| Compound | Space group | Method | Work of adhesion to Zn(0001) by r2SCAN [J/m²] | Energy of the interface with Zn(0001) by r2SCAN [J/m²] | Wetting ratio with Zn(0001) by r2SCAN |
|---|---|---|---|---|---|
| rocksalt InAs | Fm-3m, no. 225 | r2SCAN | 0.66 | 0.09 | 0.85 |